Computed values

| Formula | Symmetry | Case | Method | Result |
|---|---|---|---|---|
| MgAg2MnO4 | P2/m, #10 | (001) biaxial strain, ε = -2.25% | N12 | largest local magnetic moment (spin contribution) 2.621 Bohr magnetons; energy relative to the unstrained structure 10.70 meV atom⁻¹; average in-plane normal stress (+ tensile, − compressive) -6.487 GPa |
| Hf6Ru5Rh | Immm, #71 | - | r²SCAN | E_f -0.9 eV per atom |